Simulation summary

## RaTeSe2 (Pm)
r2SCAN+rVV10 results
unscreened plasma energy of free electrons: 1.68 eV
least unscreened plasma energy over polarisations: 0.22 eV
lowest plasmon: 12.23 eV
sunlight absorbed by an opaque piece: 60 %
daylight through a 10 nm film: 61 %
width of hyperbolic range: 0.52 eV